## Nb2Co3Si (niobium cobalt silicide) [P63/mmc, no. 194]
GGA-PBEsol results
unit-cell volume (Z = 2): 149.4 Å³
volume per atom: 12.45 Å³

## Y3Au3Ag3Al2Ga [Imm2, no. 44]
PET-MAD-S 1.6 (machine-learned potential) results
unit cell volume (24 atoms): 472.7 Å³
volume per atom: 19.69 Å³

## AcCo2O6 (actinium cobalt oxide) [C2/m, no. 12]
r²SCAN+U results
unit cell volume (18 atoms): 222.5 Å³

## SrTc2Si2 (strontium technetium silicide) [I4/mmm, no. 139]
r2SCAN meta-GGA results
unit-cell volume: 186.0 Å³
number of formula units Z: 2